With r²SCAN+U, we obtain for Co2Ti3Sb(PO4)6 (P1) a Co 3d electron count per atom (filled states) of 7.1, a normalized first moment of the occupied Co 3d projected density of states about the VBM of -4.83 eV, a Ti 3d electron count per atom (filled states) of 1.9, a normalized first moment of the occupied Ti 3d projected density of states about the VBM of -5.61 eV, a Sb 5s electron count per atom (filled states) of 1.8 and a normalized first moment of the occupied Sb 5s projected density of states about the VBM of -6.96 eV.
With r²SCAN+rVV10, we obtain for RbCuPuS₃ (Cmcm, orthorhombic) a Rb 4p electron count per atom (filled states) of 6.0, a normalized first moment of the occupied Rb 4p projected density of states about the VBM of -10.79 eV, a Cu 3d electron count per atom (filled states) of 9.6, a normalized first moment of the occupied Cu 3d projected density of states about the VBM of -2.21 eV, a Pu 6d electron count per atom (filled states) of 2.5 and a Pu 5f electron count per atom (filled states) of 5.1.
With r²SCAN+rVV10, we obtain for C₂H₈N₆NiS₂ (P2₁/c, monoclinic) a H 1s electron count per atom (filled states) of 0.5, a normalized first moment of the occupied H 1s projected density of states about the VBM of -8.43 eV, a S 3p electron count per atom (filled states) of 4.4 and a normalized first moment of the occupied S 3p projected density of states about the VBM of -3.12 eV.
With r²SCAN, we obtain for Pt₇SnGe₂ (I4/mmm, tetragonal) a Pt 5d electron count per atom (filled states) of 9.0, a Pt 5d-band center vs. EF (occupied states) of -3.58 eV, a Sn 5s electron count per atom (filled states) of 1.4, a Sn 5s-band center vs. EF (occupied states) of -8.55 eV, a Sn 5p electron count per atom (filled states) of 2.5 and a Sn 5p-band center vs. EF (occupied states) of -5.19 eV.
Calculations on Y₄AsPS₂ (P2/m, monoclinic) with r²SCAN yield an Y 4d electron count per atom (filled states) of 2.0, an As 4s electron count per atom (filled states) of 1.5, an As 4s-band center vs. EF (occupied states) of -11.48 eV, an As 4p electron count per atom (filled states) of 3.9, an As 4p-band center vs. EF (occupied states) of -3.28 eV and a P 3p electron count per atom (filled states) of 4.0.
With r²SCAN+U, we obtain for K₂MnV₂O₇ (P-42₁m, tetragonal) a K 3p electron count per atom (filled states) of 6.0, a normalized first moment of the occupied K 3p projected density of states about the VBM of -12.29 eV, a Mn 3d electron count per atom (filled states) of 5.1, a normalized first moment of the occupied Mn 3d projected density of states about the VBM of -2.26 eV, a V 3d electron count per atom (filled states) of 2.9 and a normalized first moment of the occupied V 3d projected density of states about the VBM of -4.19 eV.
Calculations on Y₁₁Nb₃O₂₄ (P1, triclinic) with r²SCAN yield an Y 4d electron count per atom (filled states) of 1.2, a normalized first moment of the occupied Y 4d projected density of states about the VBM of -2.25 eV, a Nb 4d electron count per atom (filled states) of 2.5, a normalized first moment of the occupied Nb 4d projected density of states about the VBM of -3.57 eV, an O 2p electron count per atom (filled states) of 4.9 and a normalized first moment of the occupied O 2p projected density of states about the VBM of -1.77 eV.
Calculations on PdIn₂ (I4/mcm, tetragonal) with r²SCAN yield a Pd 4d electron count per atom (filled states) of 9.3, a Pd 4d-band center vs. EF (occupied states) of -3.43 eV, an In 5s electron count per atom (filled states) of 1.2, an In 5s-band center vs. EF (occupied states) of -5.18 eV, an In 5p electron count per atom (filled states) of 1.8 and an In 5p-band center vs. EF (occupied states) of -3.60 eV.
With r²SCAN, we obtain for BaPd₂Sb₂ (P4/nmm, tetragonal) a Sb 5p electron count per atom (filled states) of 3.7 and a Sb 5p-band center vs. EF (occupied states) of -3.03 eV.
With r²SCAN+U, we obtain for CsCrAs₂O₇ (P2₁/c, monoclinic) a Cs 5p electron count per atom (filled states) of 6.0, a normalized first moment of the occupied Cs 5p projected density of states about the VBM of -6.36 eV, a Cr 3d electron count per atom (filled states) of 4.0, a normalized first moment of the occupied Cr 3d projected density of states about the VBM of -2.17 eV, an As 4s electron count per atom (filled states) of 0.5 and a normalized first moment of the occupied As 4s projected density of states about the VBM of -9.46 eV.
Calculations on Ti₂NiIr₂CuAl₂ (P-4m2, tetragonal) with r²SCAN yield a Cu 3d electron count per atom (filled states) of 9.7, a Cu 3d-band center vs. EF (occupied states) of -3.58 eV, an Al 3p electron count per atom (filled states) of 2.6 and an Al 3p-band center vs. EF (occupied states) of -3.97 eV.
With r²SCAN, we obtain for Rb₅Hg₃F₁₂ (P-62m, hexagonal) a Rb 4p electron count per atom (filled states) of 6.0, a Rb 4p-band center vs. EF (occupied states) of -8.05 eV, a Hg 5d electron count per atom (filled states) of 9.8, a Hg 5d-band center vs. EF (occupied states) of -4.37 eV, a F 2p electron count per atom (filled states) of 5.7 and a F 2p-band center vs. EF (occupied states) of -2.21 eV.
With r²SCAN+rVV10, we obtain for C₁₀H₂₀O₆ (P2₁, monoclinic) a C 2p electron count per atom (filled states) of 2.8, a normalized first moment of the occupied C 2p projected density of states about the VBM of -4.45 eV, a H 1s electron count per atom (filled states) of 0.7, a normalized first moment of the occupied H 1s projected density of states about the VBM of -4.97 eV, an O 2p electron count per atom (filled states) of 4.7 and a normalized first moment of the occupied O 2p projected density of states about the VBM of -3.50 eV.
Calculations on RbAgPuSe₃ (Cmcm, orthorhombic) with r²SCAN+rVV10 yield a Rb 4p electron count per atom (filled states) of 6.0, a normalized first moment of the occupied Rb 4p projected density of states about the VBM of -10.72 eV, an Ag 4d electron count per atom (filled states) of 9.7, a normalized first moment of the occupied Ag 4d projected density of states about the VBM of -3.97 eV, a Pu 6d electron count per atom (filled states) of 2.4 and a Pu 5f electron count per atom (filled states) of 5.1.
Calculations on Sr₂Cu₆P₅ (I4/mmm, tetragonal) with r²SCAN yield a Cu 3d electron count per atom (filled states) of 9.7, a Cu 3d-band center vs. EF (occupied states) of -3.44 eV, a P 3p electron count per atom (filled states) of 4.2 and a P 3p-band center vs. EF (occupied states) of -4.31 eV.
Calculations on Ba2Ag3In4Ga (P-4m2) with r²SCAN yield an In 5p electron count per atom (filled states) of 2.4, an In 5p-band center vs. EF (occupied states) of -2.24 eV, a Ga 4s electron count per atom (filled states) of 1.2, a Ga 4s-band center vs. EF (occupied states) of -6.13 eV, a Ga 4p electron count per atom (filled states) of 2.4 and a Ga 4p-band center vs. EF (occupied states) of -2.78 eV.
With r²SCAN, we obtain for Ti₃Nb₂MoB₄ (Amm2, orthorhombic) a B 2p electron count per atom (filled states) of 2.6 and a B 2p-band center vs. EF (occupied states) of -3.21 eV.
With r²SCAN+U, we obtain for CuSn(BO₃)₂ (P-1, triclinic) a B 2p electron count per atom (filled states) of 1.0, a normalized first moment of the occupied B 2p projected density of states about the VBM of -4.86 eV, an O 2p electron count per atom (filled states) of 5.0 and a normalized first moment of the occupied O 2p projected density of states about the VBM of -3.27 eV.
With r²SCAN, we obtain for ThAu₂Hg (Fm-3m, cubic) a Th 6d electron count per atom (filled states) of 3.2, a Th 6d-band center vs. EF (occupied states) of -2.97 eV, a Th 5f electron count per atom (filled states) of 0.6, a Th 5f-band center vs. EF (occupied states) of -2.50 eV, an Au 5d electron count per atom (filled states) of 9.5 and an Au 5d-band center vs. EF (occupied states) of -4.85 eV.
With r²SCAN, we obtain for Sc₂PdPtGa₄ (Amm2, orthorhombic) a Ga 4s electron count per atom (filled states) of 1.1, a Ga 4s-band center vs. EF (occupied states) of -6.99 eV, a Ga 4p electron count per atom (filled states) of 2.4 and a Ga 4p-band center vs. EF (occupied states) of -3.34 eV.
With r²SCAN, we obtain for La₄MgZn₂ (R-3m, rhombohedral) a La 5d electron count per atom (filled states) of 2.6, a La 5d-band center vs. EF (occupied states) of -1.12 eV, a La 4f electron count per atom (filled states) of 0.1, a La 4f-band center vs. EF (occupied states) of -0.64 eV, a Zn 3d electron count per atom (filled states) of 9.9 and a Zn 3d-band center vs. EF (occupied states) of -6.96 eV.
Calculations on Sc₃Cu₂Ag₃ (P-62m, hexagonal) with r²SCAN yield a Sc 3d electron count per atom (filled states) of 1.9, a Sc 3d-band center vs. EF (occupied states) of -1.95 eV, a Cu 3d electron count per atom (filled states) of 9.7, a Cu 3d-band center vs. EF (occupied states) of -3.53 eV, an Ag 4d electron count per atom (filled states) of 9.8 and an Ag 4d-band center vs. EF (occupied states) of -5.20 eV.
Calculations on Sr₄N₂Br (R-3m, rhombohedral) with r²SCAN+rVV10 yield a N 2p electron count per atom (filled states) of 4.9, a N 2p-band center vs. EF (occupied states) of -1.75 eV, a Br 4p electron count per atom (filled states) of 5.7 and a Br 4p-band center vs. EF (occupied states) of -5.60 eV.
Calculations on Mg₅Pt₂ (Ibam, orthorhombic) with r²SCAN yield a Pt 5d electron count per atom (filled states) of 9.5 and a Pt 5d-band center vs. EF (occupied states) of -3.41 eV.
Calculations on Y₂Rh₂Al (C2/c, monoclinic) with r²SCAN yield an Y 4d electron count per atom (filled states) of 1.9, an Y 4d-band center vs. EF (occupied states) of -2.38 eV, a Rh 4d electron count per atom (filled states) of 8.5, a Rh 4d-band center vs. EF (occupied states) of -2.56 eV, an Al 3p electron count per atom (filled states) of 2.2 and an Al 3p-band center vs. EF (occupied states) of -2.80 eV.
With r²SCAN+rVV10, we obtain for C₁₈H₈B₂N₄O₄ (P-1, triclinic) an O 2p electron count per atom (filled states) of 4.5, a normalized first moment of the occupied O 2p projected density of states about the VBM of -5.28 eV, a N 2p electron count per atom (filled states) of 3.4 and a normalized first moment of the occupied N 2p projected density of states about the VBM of -4.22 eV.
With r²SCAN+rVV10, we obtain for C10H9N3 (P-1) a C 2p electron count per atom (filled states) of 2.7, a normalized first moment of the occupied C 2p projected density of states about the VBM of -5.59 eV, a H 1s electron count per atom (filled states) of 0.7, a normalized first moment of the occupied H 1s projected density of states about the VBM of -5.95 eV, a N 2p electron count per atom (filled states) of 3.4 and a normalized first moment of the occupied N 2p projected density of states about the VBM of -4.10 eV.
Calculations on KNd(SO4)2 (P21/c) with r²SCAN yield an O 2p electron count per atom (filled states) of 4.9 and a normalized first moment of the occupied O 2p projected density of states about the VBM of -2.74 eV.
With r²SCAN+U, we obtain for TbNi(SO₄)(OH)₃ (Pnma, orthorhombic) a S 3p electron count per atom (filled states) of 1.2, a normalized first moment of the occupied S 3p projected density of states about the VBM of -7.22 eV, an O 2p electron count per atom (filled states) of 5.0 and a normalized first moment of the occupied O 2p projected density of states about the VBM of -3.64 eV.
With r²SCAN, we obtain for LaRuZn (P2₁/c, monoclinic) a La 5d electron count per atom (filled states) of 2.3, a La 5d-band center vs. EF (occupied states) of -2.21 eV, a La 4f electron count per atom (filled states) of 0.2, a La 4f-band center vs. EF (occupied states) of -1.49 eV, a Ru 4d electron count per atom (filled states) of 7.6 and a Ru 4d-band center vs. EF (occupied states) of -1.91 eV.
Calculations on YRh₄Ag (F-43m, cubic) with r²SCAN yield an Y 4d electron count per atom (filled states) of 2.0, an Y 4d-band center vs. EF (occupied states) of -2.39 eV, a Rh 4d electron count per atom (filled states) of 8.3, a Rh 4d-band center vs. EF (occupied states) of -2.33 eV, an Ag 4d electron count per atom (filled states) of 9.8 and an Ag 4d-band center vs. EF (occupied states) of -4.21 eV.
Calculations on CoP4O11 (P21/c) with r²SCAN+U yield a Co 3d electron count per atom (filled states) of 7.1, a normalized first moment of the occupied Co 3d projected density of states about the VBM of -2.16 eV, a P 3p electron count per atom (filled states) of 1.1, a normalized first moment of the occupied P 3p projected density of states about the VBM of -7.14 eV, an O 2p electron count per atom (filled states) of 4.9 and a normalized first moment of the occupied O 2p projected density of states about the VBM of -4.48 eV.